Computed values

[SevenNet-0 (machine-learned potential)] wurtzite InN (P6₃mc): unit-cell volume (Z = 2) = 64.32 Å³
[r2SCAN] BBr₃ (P6₃/m): unit-cell volume = 235.0 Å³, number of formula units Z = 2, volume per atom = 29.37 Å³